- KBaYSi2O7 in P21/c, #14, Y-site Zr: r²SCAN with HSE06 band edges zero-phonon line (ZPL) for hole capture at q = 0 5.66 eV, mean phonon energy ħω for hole capture at q = 0 76 meV, emission maximum assuming radiative hole capture by a center of charge 0 4.36 eV
- La3AgSiSe7 in P63, #173, Se on the Si site: r²SCAN with HSE06 band edges zero-phonon line (ZPL) for hole capture at q = -1 1.50 eV, lattice reorganization energy λ (h⁺ capture, initial q = -1) 0.58 eV, mean phonon energy ħω for hole capture at q = -1 14 meV, lower-bound estimate of the Huang–Rhys parameter S for hole trapping in charge state -1 42.0, ΔEb (classical, nonradiative hole capture, q = -1) 0.37 eV, emission maximum assuming radiative hole capture by a center of charge -1 0.92 eV
- InSbO4 in P21/c, interstitial O: r²SCAN with HSE06 band edges (remark: further charges may be stable) ZPL of the conduction-band-to-defect transition (initial charge state +1) 1.78 eV, reorganisation energy λ for electron capture by a centre of charge +1 1.53 eV
- MgGa2SnAs4 in I-42m, #121, Sn-site Cr: r²SCAN+rVV10 with HSE06 band edges (remark: further charges may be stable) ZPL of the conduction-band-to-defect transition (initial charge state 0) 0.64 eV, reorganisation energy λ for electron capture by a centre of charge 0 0.17 eV, avg. phonon energy (e⁻ capture at q = 0) 22 meV, lower-bound Huang-Rhys factor for capture of an electron by the defect with charge 0 8.0, classical ΔEb for nonradiative electron capture at charge 0 0.31 eV, photoluminescence peak energy for radiative recombination of a conduction-band electron with the defect in charge state 0 0.47 eV